Calculated properties

niobium monosulfide in P-6m2
functional: DFT-PBEsol
cell volume (2 atoms): 30.36 Å³

NaAlS2 in I-4m2
functional: r²SCANh
cell volume (Z = 2): 162.0 Å³
volume per atom: 20.25 Å³

CaNiSi2 in R-3m
functional: DFT (LDA)
cell volume (hexagonal axes, 12 atoms): 198.7 Å³

MgZn4O5 in R3m
functional: DFT-PBEsol
cell volume (hexagonal axes): 355.5 Å³
number of formula units Z: 3
volume per atom: 11.85 Å³

WMo2CrC4 in Cm
functional: DFT-r2SCAN
cell volume: 317.5 Å³
number of formula units Z: 4
volume per atom: 9.922 Å³

Y4Hf3 in I4/mmm
functional: DFT-HSE06
cell volume: 397.8 Å³
number of atoms in the cell: 14

sodium nickel oxide in C2/c
functional: r²SCAN+U
cell volume: 156.5 Å³
number of formula units Z: 4

Ba2MgInAl6 in C222
functional: MS2
cell volume (20 atoms): 490.4 Å³

YSc3Al2N6 in Pm
functional: DFT-PBE
cell volume: 141.1 Å³
number of atoms in the cell: 12

bcc lead
functional: DFT-r2SCAN
cell volume: 62.26 Å³
number of atoms in the cell: 2

LaRhBiO6 in P312
functional: MACE-MPA-0 (machine-learned potential)
cell volume: 133.2 Å³
number of atoms in the cell: 9

Li3RaSb2 in C2/m
functional: r²SCAN+rVV10
cell volume (24 atoms): 639.1 Å³

Ag2GeS3 in Cc
functional: DFT-HSE06
cell volume: 542.1 Å³
number of formula units Z: 4

low-temperature 2H-barium manganite
functional: MACE-MPA-0 (machine-learned potential)
cell volume: 438.4 Å³
number of formula units Z: 6

Mg17Ni18RhO36 in C2/m
functional: r²SCAN+U
cell volume (144 atoms): 1331 Å³

Ca2Mn3O8 in C2/m
functional: MACE-MPA-0 (machine-learned potential)
cell volume: 314.0 Å³
number of formula units Z: 2
volume per atom: 12.08 Å³

Fe3Co in P4/mmm
functional: DFT-r2SCAN
cell volume: 45.84 Å³
number of formula units Z: 1

Cd2LaNi in Cmcm
functional: DFT-r2SCAN
cell volume: 346.0 Å³
number of formula units Z: 4
volume per atom: 21.63 Å³

strontium disulfide in I4/mcm
functional: DFT-r2SCAN
cell volume: 288.4 Å³
number of formula units Z: 4

Nb2MoRu in Fm-3m
functional: vdW-DF3-opt1
cell volume: 255.7 Å³
number of atoms in the cell: 16
volume per atom: 15.98 Å³

In7Si in P2_1/m
functional: DFT-r2SCAN
cell volume (Z = 8): 1682 Å³

W3MoSe8 in Pmm2
functional: PBE+D3(BJ)
cell volume (12 atoms): 238.1 Å³

In5PAs4 in Imm2
functional: DFT-r2SCAN
cell volume: 558.5 Å³
number of formula units Z: 2

InSe2 in C2/m
functional: r²SCAN+rVV10
cell volume: 313.9 Å³
number of atoms in the cell: 12
volume per atom: 26.16 Å³